DFT results

At the r2SCAN level, Sr8RhAu2 (space group C2/m, No. 12) shows a lattice constant a of 13.41 Å, a unit-cell parameter b of 9.655 Å and a cell parameter along the c axis of 7.364 Å.
At the r2SCAN level, Ni2SnSb (space group P-6m2) shows a lattice constant a of 3.937 Å, a cell parameter along the c axis of 5.063 Å, a density of 8.744 g/cm³, an average distance from each atom to its closest neighbor of 2.552 Å and a mean Ni–neighbor distance (8 nearest neighbors) of 2.584 Å.
At the r2SCAN level, a S_Se center (next to 3 Ca and 3 La) in Ca2LaSe3 (space group P-3m1, No. 164) (substituted fraction x = 1/12) shows a lattice constant a of 4.204 Å, a cell parameter along the c axis of 10.46 Å, a mean dopant–neighbour distance over the 6 closest atoms of 2.945 Å and a ΔV/V (per-atom volumes) of -0.912 %.
At the r2SCAN level, MoCu3RuNi3 (space group Pmm2, No. 25) shows a lattice constant a of 2.514 Å, a unit-cell parameter b of 8.368 Å, a cell parameter along the c axis of 4.552 Å, a density of 9.774 g/cm³ and an average distance from each atom to its closest neighbor of 2.490 Å.
At the r2SCAN level, GeSi3 (space group P3m1, No. 156) (+1.2% isotropic strain within the (0001) plane) shows a lattice constant a of 3.912 Å, a cell parameter along the c axis of 6.371 Å, a density of 3.085 g/cm³, an average distance from each atom to its closest neighbor of 2.382 Å, a minimum distance from Ge to its nearest neighbors of 2.402 Å and a maximum first-shell Ge–neighbour separation r_max of 2.419 Å.
At the HSE06 level, Ga2TaSbO8 (space group Cmmm, No. 65) shows a lattice constant a of 6.420 Å, a unit-cell parameter b of 6.636 Å, a cell parameter along the c axis of 6.109 Å, a density of 7.274 g/cm³, an average distance from each atom to its closest neighbor of 1.972 Å and a minimum distance from Ga to its nearest neighbors of 1.971 Å.
At the r²SCAN+D3(BJ) level, Cl substituting for Te (site 1 of 4) in ZrSeTe (space group Cm) (1 in 12) shows a lattice constant a of 14.77 Å, a unit-cell parameter b of 3.865 Å, a cell parameter along the c axis of 13.39 Å, a mean dopant–neighbour distance over the 3 closest atoms of 2.733 Å and a ΔV/V (per-atom volumes) of -0.925 %.
According to r2SCAN, LiCa5Zn5Sn (space group Imm2, No. 44) has a lattice constant a of 5.055 Å, a unit-cell parameter b of 15.32 Å, a cell parameter along the c axis of 7.230 Å, a density of 3.873 g/cm³ and an average distance from each atom to its closest neighbor of 2.959 Å.
At the PBEsol level, Mn5In (space group Cmmm, No. 65) shows a lattice constant a of 3.832 Å, a unit-cell parameter b of 10.08 Å, a cell parameter along the c axis of 3.824 Å, a density of 8.758 g/cm³, an average distance from each atom to its closest neighbor of 2.416 Å and a minimum distance from Mn to its nearest neighbors of 2.277 Å.
According to r2SCAN, Ag2CdSnTe4 (space group I-42m) has a lattice constant a of 6.457 Å, a cell parameter along the c axis of 13.02 Å, a density of 5.858 g/cm³, an average distance from each atom to its closest neighbor of 2.790 Å, a minimum distance from Ag to its nearest neighbors of 2.776 Å and a maximum first-shell Ag–neighbour separation r_max of 2.776 Å.
According to PBEsol, PdNiSn (space group P4/nmm, No. 129) has a lattice constant a of 3.803 Å, a cell parameter along the c axis of 6.486 Å, a density of 10.05 g/cm³ and an average distance from each atom to its closest neighbor of 2.573 Å.
According to r2SCAN, a Hf_Nb center (site 1 of 2) in NbIr (space group Pmma, No. 51) (substituted fraction x = 1/12) has a lattice constant a of 13.75 Å, a unit-cell parameter b of 2.877 Å, a cell parameter along the c axis of 4.846 Å, a mean dopant–neighbour distance over the 12 closest atoms of 2.853 Å and a ΔV/V (per-atom volumes) of 0.736 %.